1. Hg5Al2Cl8 in P-1: r2SCAN+D4 density 5.41 g/cm³
2. LuPtSn in P-62m: DFT-PBE density 12.72 g/cm³, energy above competing phases -158 meV/atom, cohesive energy 5.32 eV/atom, states at Fermi level 0.34 per eV per atom